Computed values

compound  symmetry  system  functional  remark  result  experiment
potassium promethium neptunium sulfide K3Pm3NpS8  #166  -  r2SCAN+rVV10  4f levels left out  energy above the convex hull 31 meV/atom; mass per unit volume 4.05 g/cc; net magnetic moment excluding 4f moments 0.00 μB per formula unit; spin-orbit-corrected formation energy per atom -2.073 eV per atom  -
rhodium palladium phosphide RhPdP  #129  same cell size and shape as RhPdAs  SevenNet-l3i5 (machine-learned potential)  -  Hill-averaged shear modulus GH 21.38 GPa; Young's modulus (Voigt–Reuss–Hill average) 59.99 GPa; elastic constant C11 129.7 GPa; elastic constant C12 88.22 GPa; elastic constant C13 74.02 GPa; elastic constant C33 204.2 GPa  -
intermetallic Y8RhAu2  #12  -  DFT (r2SCAN)  -  ΔEf -0.52 eV per atom  -
silver magnesium fluoride Ag3Mg4F12  #204  -  DFT (r2SCAN)  -  saturation magnetization 0.050 T; electron spin polarisation at εF -100 %  -
manganese palladium phosphide MnPd5P  #123  -  DFT (r2SCAN)  -  L* value 81; colour parameter a* -2; yellowness (b*) 4; chroma C* 4  -
nickel silicide Ni4Si  #87  -  r2SCAN with the coupling to phonons  -  γ (r2SCAN, with SOC correction if any) 11.45 mJ/(mol K²)  -
hexagonal Y2O3  #164  +1.5% [1-100] uniaxial strain  DFT (r2SCAN)  -  lowest zone-center optical phonon frequency (negative if imaginary) 140.4 cm^-1; direction-averaged lattice contribution to the thermal conductivity at 300 K 5.829 W/(m·K); 300 K lattice thermal conductivity (LTC) transverse to the c axis 5.844 W/(m·K); c-axis lattice thermal conductivity at 300 K 5.798 W/(m·K); average κL at 300 K (isotopically pure) 5.831 W/(m·K)  Y2O3 (bixbyite, Ia-3): thermal conductivity = 13.6 W/(m K) (303 K, undoped); unstrained Y2O3 (Ia-3): thermal conductivity = 13 W/(m K) (ceramic, 298 K, laser flash); unstrained Y2O3 (cubic, Ia-3): thermal conductivity = 13.5 W/(m K) (single crystal, 300 K)
Mn(CO3)(SO4)  #11  -  r2SCAN+U+rVV10  -  hole effective mass mh* at 2° from the (100) normal 4.2 m_0; hole mass 2° off the c-axis 30 m_0  -
intermetallic Sc2AgGa3  #156  -  DFT (r2SCAN)  -  bulk elastic modulus 89 GPa  -
amorphous W0.36Nb0.31Ta0.28Pb0.05O2.605  -  -  r2SCAN+rVV10  a learned potential made the glass; the cells have voids  harmonic heat capacity at 500 K 0.397 J g⁻¹ K⁻¹; harmonic heat capacity at 600 K 0.412 J g⁻¹ K⁻¹  -
trivanadium silicide (100) grown on V3Ge(100)  -  -  r2SCAN+rVV10  -  work of separation W_sep 5.76 J m-2; shortest distance across the interface 2.31 angstrom; work function of V3Si minus that of V3Ge 0.698 eV  -
lanthanum iridium palladium telluride La4IrPdTe2  #10  -  r2SCAN+rVV10  -  Vzz(Pd) -1.82 ×10²¹ V/m²; Pd-site field-gradient asymmetry parameter 0.45; Pd NQCC (absolute value) 29.0 MHz; highest nuclear quadrupole resonance frequency of palladium 8.38 MHz  -
P6322 CaTa4O11(10-12) on Pnnm OsAs2(001)  -  -  r2SCAN+rVV10  -  work of separation W_sep 1.31 J m-2; shortest distance across the interface 1.85 angstrom; interface dipole barrier -0.45 eV  -
potassium vanadium sulfide KV5S8  #8  -  DFT (r2SCAN)  -  phonon contribution to the Helmholtz free energy (T = 50 K) 43 meV/atom; phonon contribution to the Helmholtz free energy (T = 100 K) 41 meV/atom; phonon contribution to the Helmholtz free energy (T = 200 K) 29 meV/atom; phonon contribution to the Helmholtz free energy (T = 298 K) 6 meV/atom; phonon contribution to the Helmholtz free energy (T = 600 K) -103 meV/atom; phonon contribution to the Helmholtz free energy (T = 1000 K) -306 meV/atom  -
Ca11Sb10  I4/mmm  -  r2SCAN+rVV10  -  average Ca Bader charge 1.39 e; average Sb Bader charge -1.53 e  -
potassium beryllium manganese sulfide KBeMnS3  #63  -  hybrid DFT (HSE06)  -  calculated electronic band gap 1.22 eV  -
neodymium monoselenide (100) grown on zinc telluride (100)  -  -  r2SCAN+rVV10  -  shortest distance across the interface 3.04 angstrom; interface dipole barrier -1.56 eV  -
yttrium rhodium germanide Y3Rh2Ge4  #12  -  DFT (r2SCAN)  -  stiffness matrix element C11 157 GPa; stiffness matrix element C12 90.6 GPa; stiffness matrix element C13 53.8 GPa; stiffness matrix element C22 186 GPa; stiffness matrix element C23 58.4 GPa; stiffness matrix element C33 216 GPa  -
MgMnTi(PO4)3  Cc  -  r2SCAN+U  -  effective density of states for holes at T = 300 K 9e+19 cm⁻³; spacing between the uppermost valence band and the next one of like spin 0.24 eV; separation of the valence-band edges of the two spin channels 0.97 eV  -
Sc4Ir7Ga6  Im-3m  -  DFT (r2SCAN)  -  bare conduction-electron plasma energy Ep 2.71 eV; energy of the lowest-lying plasmon 15.72 eV; opaque-surface solar absorptance α_sol 46 %; daylight transmission at 10 nm thickness 23 %; absorptive part ε2 of the interband dielectric function averaged from 800 to 2500 nm 43  -
DyAlO3  Pnma  -  DFT (r2SCAN)  -  ratio of bulk to shear moduli (K/G) 1.68; longitudinal sound velocity 7.01 km s⁻¹; transverse speed of sound 4.04 km s⁻¹; average sound velocity 4.48 km s⁻¹; TD 617 K; glass limit of κ_lat 1.8 W/(m·K)  -
CuGeF6  #2  -  r2SCAN and HSE06  -  frequency ω of the strongest infrared-active mode 565 cm^-1; intensity of the strongest IR band 495 km/mol; total integrated IR intensity 2085 km/mol; wavenumber of the highest-lying longitudinal polar phonon 725 cm^-1  -
C8H7CdFO6  #2  -  r2SCAN+rVV10  -  Vzz(Cd) 6.76 ×10²¹ V/m²; Cd-site field-gradient asymmetry parameter 0.81; Vzz(F) 27.6 ×10²¹ V/m²; F-site field-gradient asymmetry parameter 0.18  -
LaRu2SiAs  #107  biaxial ε∥ = +0.5%, (001) plane  DFT (PBEsol)  -  lowest zone-center optical phonon frequency (negative if imaginary) 116.8 cm^-1  -
tantalum indium aluminum carbide Ta4InAlC2  #187  -  DFT (r2SCAN)  -  Ta-5d N(EF) per eV per Ta atom 0.66; In-5s N(EF) per eV per In atom 0.003; In-5p N(EF) per eV per In atom 0.084; Al-3p N(EF) per eV per Al atom 0.10; C-2p N(EF) per eV per C atom 0.064  -
intermetallic VMnCo4Ga2  #166  neutral gallium vacancy defect (Va_Ga), periodic cell with 32 atoms  DFT (PBEsol)  -  mean density of states in a window of roughly ±0.4 eV centred on EF 0.646 states/eV per atom; spin polarization ratio near the Fermi energy 49.48 %; net spin magnetic moment per cell 21.08 μB; largest local magnetic moment (spin contribution) 3.028 μB  -
Ba2RhTeO6  R-3m  electrons  r2SCAN + SOC  The undoped crystal's own electrons and holes change the coefficient by 10 μV/K or more up to 10¹⁸ per cm³ at 600 K and up to 10¹⁹ at 900 K, and the second set's often at heavier doping and lower temperature too. Those values, of which some even have their sign reversed, hang on the gap, and on giving electrons and holes the same relaxation time. r2SCAN usually makes a gap too narrow. HSE06 gives these bands a gap of 1.47 eV  Seebeck coefficient S at T = 900 K and doping concentration 1e+18 cm⁻³ 288 μV/K; Seebeck coefficient S at T = 900 K and doping concentration 1e+19 cm⁻³ -428 μV/K; Seebeck coefficient S at T = 900 K and doping concentration 1e+20 cm⁻³ -381 μV/K; Seebeck coefficient S at T = 900 K and doping concentration 1e+21 cm⁻³ -186 μV/K  -
LiAcO(TeO3)  #11  -  DFT (r2SCAN)  -  energy above the convex hull 64 meV/atom; atomisation energy per atom 4.98 eV per atom; mass per unit volume 6.52 g/cc; spin-orbit-corrected formation energy per atom -2.298 eV per atom  -
intermetallic Sc2Rh4CdAl  #123  -  DFT (r2SCAN)  -  ΔEf -0.93 eV per atom  -
scandium vanadium oxide ScV2O6  #8  -  r2SCAN+U  -  maximum phonon wavenumber 952 cm^-1; frequency of the highest longitudinal optical (LO) mode at the Γ point 949 cm^-1; phonon band centre 395 cm^-1; Debye temperature θD from the average phonon frequency 758 K; width of the widest forbidden frequency range between phonon bands 47 cm^-1; E_ZPE 73.5 meV/atom  -
amorphous As27Ge27S26Se20  -  -  r2SCAN+rVV10  a learned potential made the glass  harmonic heat capacity at 500 K 0.379 J g⁻¹ K⁻¹; harmonic heat capacity at 600 K 0.382 J g⁻¹ K⁻¹  -
intermetallic Mg2Pd2In3  #12  -  DFT (r2SCAN)  -  stiffness matrix element C11 106 GPa; stiffness matrix element C12 50.6 GPa; stiffness matrix element C13 51.9 GPa; stiffness matrix element C22 132 GPa; stiffness matrix element C23 66.0 GPa; stiffness matrix element C33 133 GPa  -